Simulation summary

Formula; Space group; Functional; Absorption of a small sphere in water (400 to 700 nm) [μm²/μm³]; Absorption of a small sphere in water (700 to 1350 nm) [μm²/μm³]
Hf3CN2; P-3m1, trigonal; r²SCAN; 47; 1.3
Zn7Cu5; C2/m, monoclinic; r²SCAN; 17; 1.3
CuBa2GeSi2; Fmmm, orthorhombic; r²SCAN; 12; 5.2
BePt4Pa2Si3; P-4m2, tetragonal; r²SCAN; 18; 4.4